First-principles data

Formula	Symmetry	Case	Functional	Remark	Result
La2Pd4InGa3	P-4m2	(112) face, outermost layer Ga, subsurface Pd	DFT (r2SCAN)	-	surface relaxation Δz of the outer Ga atoms (relative to the slab center, outward positive) -0.18 angstrom
BaSr8In2	C2/m	-	DFT (r2SCAN)	-	shear modulus 8.0 GPa; Young's modulus 20.3 GPa; Poisson's ratio 0.26; density 3.32 g/cm^3; bulk modulus (K) 13.8 GPa; universal elastic anisotropy (AU) 1.9
Cr2Ni13	P-1	-	DFT (r2SCAN)	-	ΔEf 0.04 eV atom⁻¹
Na2TlNbO4	I-42m	-	DFT (r2SCAN)	-	calculated direct gap Eg,dir 4.015 eV
SrHfO3	Pnma	-	DFT (r2SCAN)	-	phonon-induced slope of Eg(T) at 300 K without thermal expansion -0.56 meV/K; electron-phonon zero-point renormalization of the band gap (fixed lattice) -628 meV; electron-phonon renormalization of the band gap at 300 K (fixed lattice) -719 meV
half-Heusler ThNiSn	-	-	DFT (r2SCAN)	-	maximum directional lattice thermal conductivity at 300 K from the Boltzmann transport equation with r2SCAN 6.58 W/(m K)
MoNbS4	Pmma	-	DFT-LDA	-	calculated band gap Eg 0.00 eV
Ni5Rh2Pd2	P-1	-	DFT (r2SCAN)	-	ΔEf 0.04 eV atom⁻¹
YScIn2O6	R3	conduction electrons	r²SCAN + SOC	-	Seebeck coefficient α for a doping density of 1e+18/cm³ at 900 K -520 μV/K; Seebeck coefficient α for a doping density of 1e+19/cm³ at 900 K -324 μV/K; Seebeck coefficient α for a doping density of 1e+20/cm³ at 900 K -145 μV/K
ZnIn2GeN4	I-42m	-	DFT (PBEsol)	-	ΔEf -0.15 eV atom⁻¹
CuGeAsS	Cc	(10-1) surface	DFT (r2SCAN)	may be polar	surface energy per unit area 0.52 J m⁻²
Ag2MgSnS4	P-42m	temperature: 300 K	DFT (r2SCAN)	-	lattice thermal conductivity κL in the a direction 1.3 W/(m K); κL,b 1.3 W/(m K); c-axis lattice thermal conductivity 0.83 W/(m K)
RbTl3Pu2Se6	C2/m	-	r²SCAN+rVV10	-	Fermi-level DOS including spin-orbit effects 0.62 per eV per atom
Pb2CdS3	Immm	-	DFT (PBEsol)	-	bulk modulus B0 65 GPa
BaSr2O3	P-3m1	(10-11) face, outermost layer a half layer of Ba, subsurface O, from the bulk band edges	hybrid DFT (HSE06)	-	VBM depth below vacuum 3.94 eV
Ba3FeSb2O6	P-3m1	(10-10) face, 5.0 Å slab	vdW-DF	not the ground state; doubtful: it includes the strain energy of another functional's geometry	surface energy per unit area 0.60 J m⁻²
m-HfO2	-	aluminum incorporated on the hafnium sublattice adjacent to calcium incorporated on the hafnium sublattice	hybrid DFT (HSE06)	the host may rearrange around Al_Hf–Ca_Hf(0); shallow levels aren't counted	highest stable charge state q_max 0 e
I4/mmm Ba2ZrS4(001) on P-4m2 AlInAs2(100) [zincblende (110)], fit 2	-	-	r²SCAN+rVV10 with HSE06 band edges	-	VBM of the film relative to the substrate -1.18 eV; CBM of the film relative to the substrate -1.21 eV
BaInCl3	P21/m	-	r²SCAN + SOC	-	SOC-induced valence-band spin splitting 0.00 meV; valence-band spin-splitting strength αv 0.00 eV Å; CB spin splitting 0.00 meV; spin-splitting parameter α of the conduction band 0.00 eV Å
WOF3	P212121	(001) face, outermost layer a half layer of F, subsurface W, from the bulk band edges	hybrid DFT (HSE06)	-	CBM depth below vacuum 6.21 eV
Ba4Al3Ge	Pmm2	-	DFT (r2SCAN)	-	magnetic moment 0.00 μB per atom
a-Bi2O3-La2O3-HfO2 (33.3 mol% HfO2 and 21.7 mol% La2O3, balance Bi2O3)	-	-	r²SCAN+rVV10	a learned potential made the glass; this method failed its lab check; its conductivities tend to be low	600 K thermal conductivity by the Allen-Feldman (AF) method 0.630 W/(m K)
a-Ta2O5-TiO2 (43.9 mol% Ta2O5, balance TiO2)	-	-	r²SCAN+rVV10	a learned potential made the glass; this method failed its lab check; its conductivities tend to be low	thermal conductivity (Allen-Feldman, 300 K) 0.783 W/(m K); 300 K thermal diffusivity 0.333 mm²/s
MnC4N6	Pnnm	-	DFT (r2SCAN)	-	magnetic moment 0.00 μB per atom